Computed values

r2SCAN predicts that ScSeTe (space group P-1) has a reciprocal of the direction-averaged inverse hole effective mass of 0.218 m_e, a shear modulus (VRH average) of 24.42 GPa, a VRH-averaged elastic modulus E of 62.17 GPa, a ν_H of 0.273 and a longitudinal sound velocity v_l (polycrystalline) of 3.876 km s⁻¹. PBE+D3 gives cubanite (CuFe₂S₃) (remark: D3 may have made this false) a calculated E_g (direct) of 0.19 eV. r2SCAN+rVV10 predicts that RbNa(NH₂)₂ (space group Pnma) has a mean vibrational wavenumber of the Rb sublattice of 72 cm⁻¹, a mean vibrational wavenumber of the Na sublattice of 199 cm⁻¹, a mean vibrational wavenumber of the N sublattice of 377 cm⁻¹ and a mean vibrational wavenumber of the H sublattice of 1552 cm⁻¹. r2SCAN predicts that Mg₃PtSn (space group C2/m) has a NN Mg–Pt separation of 2.64 angstrom and a NN Pt–Sn separation of 2.78 angstrom.